According to DFT (r2SCAN), ScPd2 (space group Pnma) has a ΔE_f of -0.91 eV/atom. According to DFT (r2SCAN), monoclinic Rb2NaInBr4 (space group P2/m) has a ΔE_f of -1.69 eV/atom. At the DFT (r2SCAN) level, hexagonal LaSc2Cu9 (space group P63/mmc) shows a ΔE_f of -0.18 eV/atom. At the r2SCAN+U level, tetragonal MgFe(SeO4)2 (space group I-4m2) shows a ΔE_f of -1.29 eV/atom. At the DFT (r2SCAN) level, cubic Y(BH4)3 (space group Fm-3c) shows a ΔE_f of -0.34 eV/atom. At the r2SCAN+rVV10 level, orthorhombic AsSF (space group P212121) shows a ΔE_f of -1.06 eV/atom. According to RPA@r2SCAN, rhombohedral Sc2TeSe (space group R-3m) has a ΔE_f of -1.51 eV/atom. At the DFT (r2SCAN) level, orthorhombic Mg5TeSe4 (space group Immm) shows a ΔE_f of -1.34 eV/atom. According to PET-OMAD-S (machine-learned potential), tetragonal Ga3NBi2 (space group P4/mmm) has a ΔE_f of 0.48 eV/atom. According to PET-OMat-S (machine-learned potential), trigonal AgAuNiIn (space group P3m1) has a ΔE_f of 0.11 eV/atom. According to DFT (r2SCAN), tetragonal CaPtCuGa2 (space group P4/nmm) has a ΔE_f of -0.66 eV/atom. At the r2SCAN+rVV10 level, cubic CoGaSn (space group F-43m) shows a ΔE_f of -0.03 eV/atom. At the r2SCAN+rVV10 level, C2H12F6N2Si (space group C2/c) shows a ΔE_f of -1.31 eV/atom. According to DFT (PBEsol), orthorhombic Mo2IrNi (space group Pmmm) has a ΔE_f of -0.16 eV/atom. According to DFT (PBEsol), triclinic Nb4Se3S3 (space group P-1) (periodic 2/2 multilayer) has a ΔE_f of -1.07 eV/atom. According to r2SCAN+U, monoclinic Ag2FeTeO6 (space group P21/c) has a ΔE_f of -0.92 eV/atom. At the hybrid DFT (HSE06) level, rhombohedral Sn2Hg2SeTe3 (space group R-3m) (remark: doubtful: it includes the strain energy of another functional's geometry) shows a ΔE_f of -0.17 eV/atom. At the rMS-RPBEl level, tetragonal Ti2CoZn (space group P4/mmm) shows a ΔE_f of -0.27 eV/atom. At the MS-B86bl level, tetragonal Cs2MgPbTe4 (space group I-42m) shows a ΔE_f of -0.73 eV/atom. At the MS2 level, monoclinic HfTeSe4 (space group C2/m) (remark: doubtful: it includes the strain energy of another functional's geometry) shows a ΔE_f of -0.68 eV/atom. According to DFT (r2SCAN), tetragonal K2AlF5 (space group P4/mmm) has a ΔE_f of -3.52 eV/atom. At the DFT (r2SCAN) level, tetragonal La2O2Te (space group I4/mmm) shows a ΔE_f of -3.30 eV/atom. At the DFT (r2SCAN) level, HfTiIr2Sb2 (space group Pm) shows a ΔE_f of -0.98 eV/atom. According to DFT (r2SCAN), cubic YMgCuAg (space group F-43m) has a ΔE_f of -0.21 eV/atom. According to r2SCAN+rVV10, orthorhombic Ba2MnZrTe5 (space group Cmc21) has a ΔE_f of -1.40 eV/atom. At the PET-OMat-S (machine-learned potential) level, tetragonal W2Cu3Zn (space group P4/mmm) shows a ΔE_f of 0.21 eV/atom. At the DFT (r2SCAN) level, trigonal Sc3HfZn8 (space group P3m1) shows a ΔE_f of -0.35 eV/atom. At the LAK level, Ta4NbGa3 (space group I4/mmm) shows a ΔE_f of -0.19 eV/atom. At the DFT (PBEsol) level, cubic NiBe2 (space group Fd-3m) shows a ΔE_f of -0.32 eV/atom. According to r2SCAN+U, monoclinic WAs2O7 (space group P21/c) has a ΔE_f of -1.61 eV/atom. According to PET-MAD-S 1.6 (machine-learned potential), trigonal SiGe8C7 (space group P3m1) (remark: doubtful: it includes the strain energy of another functional's geometry) has a ΔE_f of 0.62 eV/atom. At the DFT (r2SCAN) level, Cd4Ge4As3P5 (space group Cm) (remark: doubtful: it includes the strain energy of another functional's geometry) shows a ΔE_f of -0.01 eV/atom.